DFT results

When the (101) surface of BaNd2CoS5 (I4/mcm) (ending in half a plane of S over Nd, from the bulk band edges) is calculated with DFT-r2SCAN (remark: 4f levels left out), the surface ionization energy is 5.7 eV.
We ran DFT-r2SCAN on NdLi2K5F10 (Pnma) and found that its nearest neighbours (Li–F) is 1.79 Å, its nearest neighbours (Nd–F) is 2.34 Å and its nearest neighbours (K–F) is 2.56 Å.